Computed values

Crystal	Space group	Case	Functional	Result
MgV2O4	I41/amd, No. 141	lead at the vanadium position, site fraction 1/8	HSE06	density of states within about 0.4 eV of the Fermi level 0.150 states/eV per atom; spin polarisation near the Fermi level 26.95 %; net spin moment of the cell 1 μB; largest spin moment on one atom 1.644 μB
Bi2FeF8	C2/m, No. 12	-	r²SCAN+U+rVV10	energy above hull 50 meV/atom; density 7.95 g/cm³; formation energy with spin-orbit coupling -2.458 eV/atom